Simulation summary

Sc2HfZr3N6 [C2/m] was studied in r²SCAN, where its principal component of the electric field gradient at the scandium site equals 0.25 ×10²¹ V/m², its asymmetry parameter of the electric field gradient at Sc equals 0.65, its modulus of the scandium nuclear quadrupole coupling e²Qq/h equals 1.31 MHz, its position of the highest-frequency peak in the scandium NQR spectrum equals 0.269 MHz, its principal component of the electric field gradient at the hafnium site equals 1.86 ×10²¹ V/m² and its asymmetry parameter of the electric field gradient at Hf equals 0.63.
Vanadium replacing cadmium in Cd4BeSe5 [I-4] was studied in r2SCAN+rVV10 with HSE06 band edges, where its photoluminescence linewidth at room temperature for recombination of a valence-band hole with the defect in charge state 0 equals 0.36 eV.
BaMg2PtSi [I4mm] was studied in r²SCAN, where its unscreened Drude plasma energy equals 3.93 eV, its unscreened plasma energy (minimum over polarisation directions) equals 2.91 eV, its lowest plasmon energy ħω_pl equals 11.13 eV, its −ε1/ε2 at 633 nm equals 0.09, its opaque-surface solar absorptance α_sol equals 46 % and its daylight transmission at 10 nm thickness equals 25 %.
Within r2SCAN+rVV10, Ba3SrCa2Te6 [C2/m] is found to have a bulk elastic modulus of 36 GPa.
Within HSE06, the Ce_La defect in amorphous O-La (40 at.% La, balance O) (mean of the individual site values) (remark: this method failed its lab check; a learned potential made the glass; the carrier often lies away from the defect) is found to have an E(0/1-) - E_VBM of 4.12 eV and an E_CBM - E(0/1-) of 0.64 eV.
Within GGA-PBEsol, MgRuNiAl [F-43m] is found to have an intrinsic resistivity at 300 K of 5 μΩ-cm.
Within GGA-PBEsol, PdNi3B2 [Fmm2] (uniaxial strain ∥ [100]: -1%) is found to have a DOS within ~0.2 eV of EF of 0.587 states/eV per atom, a strain energy per atom of 0.815 meV/atom and an axial stress under uniaxial loading (tensile positive) of -2.538 GPa.
Within MACE-MPA-0 (machine-learned potential), Ca2LaTaO6 [R-3] is found to have a bulk elastic modulus of 124 GPa.
Nd2Zn17 [R-3m] was studied in r²SCAN, where its neodymium 5d density of states at the Fermi energy per eV per neodymium atom equals 0.64 and its zinc 3d density of states at the Fermi energy per eV per zinc atom equals 0.005.
CsTmO2 [R-3m] was studied in r²SCAN, where its heat of formation equals -3.0 eV per atom.
Within r²SCAN, Sc2MgSiC [P4/mmm] is found to have a CIELAB lightness of 75, a CIELAB red-green coordinate a* of -2, a colour coordinate b* of -1 and a C* (CIELAB color) of 2.
Within an optimally tuned hybrid (PBE-based), Ag2MgGeTe4 [I-42m] is found to have a tuned short-range exact-exchange mixing parameter of 32.1 % and a mean-square spread of the Wannier orbital chosen for optimal tuning of 3.12 Å².
Within r2SCAN+rVV10, Cs2K3NaBr6 [C2/m] is found to have a b-axis hole effective mass of 7.0 mₑ, a m*h (15° off [101]) of 8.4 mₑ and a m*h (14° off [10−1]) of 11 mₑ.
ScIn2AlN4 [Cmmm] was studied in GGA-PBEsol, where its electron effective mass m* equals 0.16 mₑ.
CsRbSn2Sb2 [P3m1] was studied in HSE06, where its computed minimum direct energy gap equals 0.65 eV, its computed band gap including spin-orbit coupling equals 0.49 eV and its computed SOC-corrected minimum direct gap equals 0.53 eV.
La2Ru3Ga5 [Ibam] was studied in r²SCAN, where its worst-axis ρ0λ equals 31.0 ×10⁻¹⁶ Ω m² and its transport spin polarisation equals -3 %.
SrCu2O2 [I4_1/amd] was studied in r2SCAN+rVV10, where its computed bandgap equals 2.0 eV. Measurements on it find a band gap of 3.3 eV (tetragonal, direct).
Within r²SCAN, SrTiSiO5 [C2/c] is found to have an ion-clamped dielectric constant of 4.13, a refraction index of 2.03, a birefringence of 0.230, a below-bandgap Fresnel reflectance of 0.116, an electronic polarizability volume of 11.9 Å³ per formula unit and a highest polar LO phonon frequency of 983 cm-1.
Within HSE06, Mg2ZnHg4Te7 [R3m] is found to have a mass density of 6.317 g/cm3, a mean nearest-neighbour (NN) spacing of 2.789 Å, a cell length a of 4.582 Å, a lattice constant c of 78.47 Å and a mean distance between the zinc site and the 4 closest atoms of 2.736 Å.
Within r²SCAN, Fe3Si4 [C2/m] (ferromagnetic (010) sheets with alternating magnetization) is found to have a mass density of 5.108 g/cm3 and a mean nearest-neighbour (NN) spacing of 2.341 Å.
Y2RhCuGa4 [Amm2] was studied in r²SCAN, where its Drude plasma energy ħΩ_p equals 3.78 eV, its root-mean-square Fermi velocity equals 5.06 ×10⁵ m/s, its ρ0λ product equals 18.5 ×10⁻¹⁶ Ω m², its min. plasma freq. equals 2.97 eV, its largest intraband plasma frequency equals 4.72 eV and its figure of merit ρλ along the optimal transport axis equals 12.2 ×10⁻¹⁶ Ω m².
Cu3Au4 [C2/m] was studied in r²SCAN, where its computed bandgap equals 0.0 eV.
Within r2SCAN+rVV10, C14H16S4 [P-1] is found to have a nearest-neighbour C–H distance of 1.09 Å, a NN C–C separation of 1.34 Å and a nearest-neighbour C–S distance of 1.74 Å.
Within r2SCAN+rVV10, ZrP2O6F2 [P-3m1] is found to have a me* in the ab plane of 0.84 mₑ and an electron effective mass along [001] of 11 mₑ.
The (100) surface of K2CuF4 [Cmce] (ending in F over K, from the bulk band edges) was studied in r²SCAN, where its surface ionization energy equals 4.2 eV.
ZrV2O4 [Imma] (on the lattice of TiV2O4) was studied in MACE-MPA-0 (machine-learned potential) (remark: doubtful), where its lowest optical phonon frequency at Γ (imaginary shown as negative) equals 123.6 cm-1.
AuGaSi [C2/m] was studied in r²SCAN, where its mean Bader basin volume V_Bader of Au equals 24.1 Å^3, its mean Bader basin volume V_Bader of Ga equals 14.8 Å^3 and its mean Bader basin volume V_Bader of Si equals 15.6 Å^3.
Within r2SCAN+rVV10, C34H32N4O8Zn2 [P-1] is found to have a modulus of rigidity (G) of 7.6 GPa, a modulus of elasticity in tension of 19.8 GPa, a Poisson's ratio (μ) of 0.30, a mass density of 1.71 g/cm3, a B of 14.0 GPa and an elastic anisotropy (universal index) of 3.7.
PbGe7SeTe7 [Cm] (uniaxial strain ∥ [100]: -1.5%) was studied in r²SCAN, where its computed minimum direct energy gap equals 0.518 eV.
Within r²SCAN, La2Cd3Sn3 [Pmmm] is found to have a principal component of the electric field gradient at the lanthanum site of 2.50 ×10²¹ V/m², an asymmetry parameter of the electric field gradient at La of 0.34, a modulus of the lanthanum nuclear quadrupole coupling e²Qq/h of 12.5 MHz and a position of the highest-frequency peak in the lanthanum NQR spectrum of 2.64 MHz.
Within HSE06, La2C2P4ClF [Pm] is found to have a computed bandgap of 0.5 eV.
Within r2SCAN+rVV10, averaged at 300 K, Mg3Hg2Se5 [I-4m2] is found to have a direction-averaged hole mass of 0.87 mₑ.